Calculations on the (010) surface of holmium gallium oxide Ho3GaO6 in Cmc2_1, #36 (2 O termination above O) with DFT-r2SCAN (remark: 4f levels left out) yield a filled surface states above valence top of 0.67 eV, an empty surface states below conduction bottom of 0.61 eV and a tensile surface stress averaged over directions of 1.5 N/m.

Calculations on the strontium calcium magnesium arsenide SrCaMgAs2 in Cmc2_1, #36 (calculated at 300 K) with r2SCAN+rVV10 yield a median free path (heat carriers) of 26 nm, a median speed (heat carriers) of 2.4 km/s and a median lifetime (heat carriers) of 9.1 ps.

Calculations on the gadolinium rhodium iodide GdRhI in P-3m1, #164 with DFT-HSE06 yield a calculated band gap of 0.00 eV.

Calculations on La2YCu2Ga2 intermetallic in R-3m, #166 with DFT-r2SCAN yield an interband ε2 (0.5 eV) of 61, an interband ε2 (0.75 eV) of 48, an interband ε2 (1 eV) of 41, an interband ε2 (1.25 eV) of 33, an interband ε2 (1.5 eV) of 40 and an interband ε2 (2 eV) of 21.

With r2SCAN+U+rVV10, we obtain for the copper plutonium chloride Cu2PuCl6 in P2_1/c, #14 a field gradient Vzz (Cu) of -1.71 ×10²¹ V/m², a field gradient's asymmetry (Cu) of 0.74, a quadrupole coupling size (Cu) of 9.09 MHz and a highest NQR line (Cu) of 4.95 MHz.

With DFT-r2SCAN, we obtain for Sr2Ir3 in Cmce an absorption of a small sphere in water (400 to 700 nm) of 12 μm²/μm³ and an absorption of a small sphere in water (700 to 1350 nm) of 4.3 μm²/μm³.

Calculations on LaOBr in P4/nmm with PBEsol, at the ground state's structure yield an estimated depth of Ce³⁺'s 5d level below the conduction band of 0.27 eV.

Calculations on TaSn2 in I4/mcm with DFT-r2SCAN yield a states at the Fermi level of 0.59 per eV per atom.

Calculations on the lanthanum bismuth oxide La10Bi8O27 in P1, #1 with DFT-r2SCAN yield an elastic constant (C11) of 139 GPa, an elastic constant (C12) of 48.4 GPa, an elastic constant (C13) of 46.7 GPa, an elastic constant (C22) of 79.5 GPa, an elastic constant (C23) of 40.9 GPa and an elastic constant (C33) of 92.5 GPa.

With DFT-r2SCAN, we obtain for Rb3OsO4(OH)2 in P2_1/m, #11 a volume of 16.1 Å³/atom.

Calculations on the cesium barium bismuth oxide CsBa2BiO5 in Immm, #71 with r2SCAN + SOC yield a valence spin splitting of 0.00 meV, a valence spin splitting coefficient α of 0.00 eV Å, a conduction spin splitting of 0.00 meV and a conduction spin splitting coefficient α of 0.00 eV Å.

With DFT-r2SCAN, we obtain for a (101)-oriented ThPS surface in P4/nmm, #129 (S termination above P) a work function of 3.91 eV.